{"compound": "PdSrF4", "space_group": "I4/mcm", "method": "DFT-r2SCAN", "convex hull distance ΔE_hull [meV/atom]": 0.0, "energy of cohesion [eV per atom]": 4.41, "D_calc [g/cm^3]": 4.95, "observed": "density 5 g/cm³ (KBrF4 type, X-ray)"}
{"compound": "CoPt3", "space_group": "P4/nmm", "method": "PBEsol+DMFT", "maximum long-time d-shell magnetic moment in the paramagnetic phase [μB]": 1.326, "max. instantaneous d moment [μB]": 1.808, "quasiparticle mass enhancement": 2.486}